First-principles data

* Co1 Zr2 in No. 140: PBE+D3 local spin moment on Zr 0.00 μ_B, local spin moment on Co 0.00 μ_B